DFT results

Crystal  Space group  Functional  Reflectivity for light of wavelength 450 nm [%]  Reflectivity for light of wavelength 550 nm [%]  Reflectivity for light of wavelength 633 nm [%]  Reflectivity for light of wavelength 650 nm [%]
ScPd2Zn3  P6/mmm  r2SCAN  46  43  58  59
BaYAuSi3  Fmmm  r2SCAN  44  47  47  46
Ba1 Zn5  P6/mmm  r2SCAN  72  67  63  63
Au1 La1 Sb1  P3m1  r²SCAN+rVV10  42  45  47  47